{"compound": "Y3SnC", "space_group": "#221", "method": "r²SCAN+rVV10", "unit cell volume [Å³]": 115.6, "number of formula units Z": 1}
{"compound": "SnGe2N4", "space_group": "Fd-3m", "method": "r2SCAN", "volume of the unit cell (56 atoms) [Å³]": 617.8, "volume per atom [Å³]": 11.03}
{"compound": "magnesium indium telluride (MgIn2Te4)", "space_group": "#40", "method": "r2SCAN", "volume of the unit cell (Z = 4) [Å³]": 1014, "volume per atom [Å³]": 36.22}
{"compound": "Co2Pt3Si10", "space_group": "I4/mmm", "method": "PBEsol", "unit cell volume (Z = 2) [Å³]": 432.6}
{"compound": "CaPtH4", "space_group": "#71", "method": "TPSS", "unit cell volume (Z = 2) [Å³]": 128.0}
{"compound": "RbLi2AcI6", "space_group": "#148", "method": "r²SCAN+rVV10", "conventional cell volume (hexagonal axes) [Å³]": 1346, "number of atoms in the cell": 30, "volume per atom [Å³]": 44.87}
{"compound": "Pd3RuGe2Si2", "space_group": "#6", "method": "AM05", "unit cell volume [Å³]": 118.4, "number of formula units Z": 1}
{"compound": "NpAs2", "space_group": "P4/nmm", "method": "PET-OMat-S (machine-learned potential)", "unit cell volume (Z = 2) [Å³]": 126.6}
{"compound": "CdTiBi2", "space_group": "#160", "method": "PW91", "unit cell volume (hexagonal axes) [Å³]": 361.6, "number of atoms in the cell": 12}
{"compound": "RbCdCo2Br8", "space_group": "#148", "method": "r²SCAN+U+rVV10", "unit cell volume (hexagonal axes) [Å³]": 1071, "number of formula units Z": 3, "volume per atom [Å³]": 29.75}
{"compound": "NaSi2", "space_group": "#213", "method": "PBEsol", "unit cell volume [Å³]": 257.0, "number of formula units Z": 4}
{"compound": "TlPb2O2Cl3", "space_group": "#12", "method": "r²SCAN+rVV10", "volume of the unit cell [Å³]": 360.5, "number of atoms in the cell": 16}
{"compound": "NaAgSc2Se4", "space_group": "#123", "method": "LDA", "cell volume V (Z = 1) [Å³]": 160.4}
{"compound": "magnesium gallate (MgGa2O4)", "space_group": "#62", "method": "PBEsol", "conventional cell volume (28 atoms) [Å³]": 266.5}
{"compound": "SrZrSbAsO8", "space_group": "Cm", "method": "r2SCAN", "cell volume (24 atoms) [Å³]": 373.5}
{"compound": "HfPtSSe3", "space_group": "P3m1", "method": "PBE+D3(BJ)", "volume of the conventional unit cell (6 atoms) [Å³]": 131.9}
{"compound": "TaNb7C2N2", "space_group": "#6", "method": "PBEsol", "volume of the conventional unit cell [Å³]": 163.2, "number of formula units Z": 1, "volume per atom [Å³]": 13.60}
{"compound": "SbNS2Cl6", "space_group": "#71", "method": "r²SCAN+D3(BJ)", "unit cell volume (20 atoms) [Å³]": 506.8}
{"compound": "stannane (SnH4)", "space_group": "#63", "method": "LDA", "volume of the unit cell (Z = 4) [Å³]": 192.5}
{"compound": "La3MgN3", "space_group": "#123", "method": "r2SCAN", "cell volume (Z = 1) [Å³]": 135.0}
{"compound": "delta-AuSn", "space_group": "#194", "method": "LDA", "unit cell volume [Å³]": 87.80, "number of formula units Z": 2}
{"compound": "Hf2SiC", "space_group": "#194", "method": "HSE06", "unit-cell volume (Z = 2) [Å³]": 123.6}
{"compound": "YOs3P2", "space_group": "#191", "method": "r2SCAN", "volume of the conventional unit cell [Å³]": 94.50, "number of atoms in the cell": 6}
{"compound": "vanadium pentoxide (V2O5)", "space_group": "#12", "method": "r²SCAN+D3(BJ)", "conventional cell volume (Z = 2) [Å³]": 174.3}